DFT results

| Compound | Symmetry | Functional | Remark | Barrier to splitting adsorbed H2 in r2SCAN [eV] | Barrier to splitting gaseous H2 in r2SCAN [eV] | Energy of H2's fragments side by side in r2SCAN [eV] | Transition-state energy for splitting H2 in r2SCAN [eV] |
|---|---|---|---|---|---|---|---|
| (201)-oriented Y3ZrN4 surface | #65 | r2SCAN meta-GGA | on (201), next to N and Y | 0.36 | 0.251 | -0.11 | 0.25 |